Calculated properties

Calculations on CaZn2Ge2 in C2/m with r2SCAN meta-GGA yield a real part of the relative permittivity at 633 nm of 9.6 and an imaginary relative permittivity (2nk) at 633 nm of 30.
Calculations on R32 Ni3Se2(10-11) on I4/mmm Ba3In2O6(001), fit 2 with r²SCAN+rVV10 (remark: this method failed a lab check: work of separation) yield a work of separation (WoS) of 0.705 J/m^2.
Calculations on Hf5P2Te4 in R-3m, rhombohedral with r²SCAN+rVV10 yield a real part of the relative permittivity at 633 nm of 2.2 and an imaginary relative permittivity (2nk) at 633 nm of 16.
With HSE06 hybrid DFT, we obtain for the indium aluminum antimonide In2AlSb3 in I4/mmm, tetragonal (-1.5% uniaxial strain along [110]) a theoretical bandgap of 0.00 eV.
Calculations on the iron cobalt germanide Fe2CoGe in P4/mmm, tetragonal with r²SCAN+rVV10 yield a density of electronic states g(E) within roughly 0.2 eV on either side of the Fermi level of 0.661 states/eV per atom, a mean Fermi velocity ⟨vF⟩ of 4.143 10⁵ m/s, a spin polarisation of the electronic states near the Fermi level of -47.16 % and a highest spin magnetic moment among all atomic sites of 2.875 Bohr magnetons.
With GGA-PBEsol, we obtain for the titanium zirconium germanide TiZrGe in I4/mmm, tetragonal an elastic stiffness constant C33 of 273.4 GPa, an elastic stiffness constant C44 of 56.42 GPa, an unscreened plasma energy averaged over polarisation directions of 4.090 eV, an ab-plane unscreened plasma frequency of 4.497 eV, a bare c-axis plasma frequency ωp,c of 3.124 eV and a direction-averaged ρλ of 13.79 10⁻¹⁶ Ω m².
With r2SCAN meta-GGA, we obtain for Th3Ru2Al4 in P-62m a modulus of elasticity in shear of 44 GPa and a Young's modulus of 116 GPa.
Calculations on Sn2GeSiO8 in C2/m with HSE12s yield a theoretical minimum direct band gap of 3.868 eV.
Calculations on the hafnium tantalum mercury carbide HfTaHgC in R3m, rhombohedral with GGA-PBEsol yield a formation energy from the elements of -0.56 eV per atom.
With r²SCAN + SOC, we obtain for the rubidium gold bromide RbAuBr4 in P21/c, monoclinic (remark: The undoped crystal's own electrons and holes change the coefficient by 10 μV/K or more up to 10¹⁸ per cm³ at 900 K, and the second set's often at heavier doping and lower temperature too. Those values hang on the gap, and on giving electrons and holes the same relaxation time. r2SCAN usually makes a gap too narrow; The holes are so heavy that they may hop rather than move in bands, which the calculation assumes) an undoped electrical conductivity over relaxation time along the best-conducting direction at 900 K of 0.00097 ×10¹⁸ per Ω m s, an undoped σ/τ along the second-best conducting axis at 900 K of 0.00043 ×10¹⁸ per Ω m s and a σ3/τ (undoped, 900 K) of 0.00026 ×10¹⁸ per Ω m s.
Calculations on the calcium magnesium hydride Ca2Mg3H10 in C2/m, monoclinic with r²SCAN + SOC yield a spin splitting ΔEVB of 0.00 meV, a valence-band spin-splitting strength αv of 0.00 eV Å, an energy separation of the spin-split conduction bands of 0.00 meV and a CB spin-splitting coefficient α of 0.00 eV Å.
With r²SCAN+rVV10, we obtain for F-43m ZnS(100) on Fm-3m MgSe(100) a work of separation (WoS) of 0.924 J/m^2, a closest atomic contact across the interface of 2.64 angstrom and an interfacial dipole of 0.688 eV.
With r2SCAN meta-GGA, we obtain for PtSnTe in P213 a bulk modulus K of 107 GPa.
Calculations on the Sc-Zr-Cu compound ScZrCu in I4mm, tetragonal with r2SCAN meta-GGA yield a volume-normalized absorption cross section of a small nanosphere in water (400–700 nm) of 19 μm²/μm³ and a volume-normalized absorption cross section of a small nanosphere in water (700–1350 nm) of 5.2 μm²/μm³.
With r2SCAN meta-GGA, we obtain for a-Fe79B11Si10 (remark: a learned potential made the glass) a harmonic phonon specific heat at 500 K of 0.491 J g⁻¹ K⁻¹ and a harmonic phonon specific heat at 600 K of 0.499 J g⁻¹ K⁻¹.
With r2SCAN meta-GGA, we obtain for the Ca-Mg-Pd compound CaMg4Pd5 in P4/mmm, tetragonal a DOS at EF of 0.38 per eV per atom.
Calculations on PTeCl9 in Ima2, orthorhombic with r²SCAN+rVV10 yield a theoretical bandgap of 2.22 eV.
Calculations on hole-type charge carriers in scandium tin telluride Sc2SnTe4 in C2/m, monoclinic with r²SCAN + SOC (remark: The undoped crystal's own electrons and holes change the coefficient by 10 μV/K or more up to 10¹⁹ per cm³ at 300 K, up to 10²⁰ at 600 K and up to 10²⁰ at 900 K, and the second set's often at heavier doping and lower temperature too. Those values, of which some even have their sign reversed, hang on the gap, and on giving electrons and holes the same relaxation time. r2SCAN usually makes a gap too narrow. HSE06 gives these bands a gap of 0.27 eV) yield a maximum S²σ/τ at room temperature for abs(S) ≥ 100 μV/K of 3.3 ×10¹⁰ W/(m K² s), a maximum S²σ/τ at 600 K for abs(S) ≥ 100 μV/K of 9.5 ×10¹⁰ W/(m K² s) and a maximum S²σ/τ at 900 K for abs(S) ≥ 100 μV/K of 17 ×10¹⁰ W/(m K² s).
With r²SCAN + SOC, we obtain for conduction electrons in rock-salt YAs (remark: The undoped crystal's own electrons and holes change the coefficient by 10 μV/K or more up to 10²⁰ per cm³ at 300 K, up to 10²⁰ at 600 K and up to 10²¹ at 900 K, and the second set's often at heavier doping and lower temperature too. Those values hang on the overlap, and on giving electrons and holes the same relaxation time. r2SCAN can close a real gap. HSE06 gives these bands no gap) a 900 K Seebeck coefficient when doped to 1e+18 carriers per cubic centimeter of -23 uV/K, a 900 K Seebeck coefficient when doped to 1e+19 carriers per cubic centimeter of -23 uV/K, a 900 K Seebeck coefficient when doped to 1e+20 carriers per cubic centimeter of -28 uV/K and a 900 K Seebeck coefficient when doped to 1e+21 carriers per cubic centimeter of -43 uV/K.
Calculations on electrons in Bi4Te5Se in C2/m with r²SCAN + SOC (remark: The undoped crystal's own electrons and holes change the coefficient by 10 μV/K or more up to 10²⁰ per cm³ at 300 K, up to 10²⁰ at 600 K and up to 10²¹ at 900 K, and the second set's often at heavier doping and lower temperature too. Those values hang on the overlap, and on giving electrons and holes the same relaxation time. r2SCAN can close a real gap. HSE06 gives these bands no gap) yield a 600 K Seebeck coefficient when doped to 1e+18 carriers per cubic centimeter of -29 uV/K, a 600 K Seebeck coefficient when doped to 1e+19 carriers per cubic centimeter of -29 uV/K, a 600 K Seebeck coefficient when doped to 1e+20 carriers per cubic centimeter of -34 uV/K and a 600 K Seebeck coefficient when doped to 1e+21 carriers per cubic centimeter of -53 uV/K.
Calculations on the aluminum titanium oxide Al2Ti2O7 in C2/c, monoclinic with GGA-PBEsol yield an electron effective mass of 2.43 m_0.
Calculations on a Li(Mg) center in olivine-type Mg2SiS4 (site 4c at 0.23 0.25 0.49) with r²SCAN with HSE06 band edges yield a ZPL energy for electron capture by the 0 charge state of 3.33 eV, a reorganisation energy λ for electron capture by a centre of charge 0 of 0.51 eV, an avg. phonon energy (e⁻ capture at q = 0) of 41 meV, a lower-bound Huang-Rhys factor for capture of an electron by the defect with charge 0 of 12.6, a classical CC-diagram barrier to nonradiative electron trapping by a defect of charge 0 of 3.87 eV and a luminescence peak if a centre of charge 0 captures an electron radiatively of 2.82 eV.
With r²SCAN+U, we obtain for the barium samarium manganese oxide Ba5Sm8Mn4O21 in I4/m, tetragonal (remark: 4f levels left out) a theoretical minimum direct band gap of 2.25 eV.
With r2SCAN meta-GGA, we obtain for the Mg-Au-Zn compound Mg2AuZn in P4/mmm, tetragonal a Fermi-level DOS including spin-orbit effects of 0.30 per eV per atom.
With GGA-PBEsol, we obtain for the Pd-Al compound PdAl2 in Fm-3m, cubic (-1% biaxial strain in the (110) plane) a density of electronic states g(E) within roughly 0.2 eV on either side of the Fermi level of 0.383 states/eV per atom, a mean Fermi velocity ⟨vF⟩ of 10.57 10⁵ m/s, an E_strain of 1.417 meV atom⁻¹ and an average in-plane stress (σxx + σyy)/2 (tensile > 0) of -1.628 GPa.
Calculations on the Sc-Co-Sn compound Sc6CoSn2 in P-62m, hexagonal with r2SCAN meta-GGA yield a wavelength of the dip in R(λ) of 410 nm and a reflectivity at the dip wavelength of 41 %.
With GGA-PBEsol, we obtain for the Pd-Cu compound Pd5Cu4 in I4/mmm, tetragonal a lowest optical phonon frequency at Γ (imaginary shown as negative) of 110.6 cm⁻¹.
With r²SCAN+rVV10, we obtain for SrLa4Y3Se8 in R-3m a partial DOS of Sr 4d states at EF per eV and Sr atom of 0.33, a partial DOS of La 5d states at EF per eV and La atom of 1.04, a partial DOS of La 4f states at EF per eV and La atom of 0.23, a partial DOS of Y 4d states at EF per eV and Y atom of 0.77 and a partial DOS of Se 4p states at EF per eV and Se atom of 0.073.
Calculations on GdCuO3 in R-3c with r2SCAN meta-GGA yield an electron effective mass for density of states calculations of 5.8 m_0, a conduction-band effective DOS at room temperature of 3.5e+20 per cm³, a CB1–CB2 separation within the CBM spin channel of 0.59 eV, a hole effective mass mp* of 0.75 m_0, a density of states effective mass of holes of 2.5 m_0 and a Nv at room temperature of 9.8e+19 per cm³.
With r²SCAN+rVV10, we obtain for Y4BiTeSe2 in P2/m a C11 of 124 GPa, a C12 of 37.4 GPa, a C13 of 56.1 GPa, a C22 of 125 GPa, a C23 of 56.7 GPa and a C33 of 114 GPa.
Calculations on TeO2 in C2/c, monoclinic with HSE06 hybrid DFT yield a theoretical bandgap of 3.77 eV. When TeO2 (α, P41212) is measured, the optical gap is 3.75 eV.
With Boltzmann equation in the hybrid HSE06, we obtain for the hafnium telluride HfTe4 in P4/mcc, tetragonal a κC/(κP + κC) at room temperature (phonon BTE, HSE06) of 1.95 % and an avg. phonon linewidth/frequency (300 K, BTE, HSE06) of 1.14 %.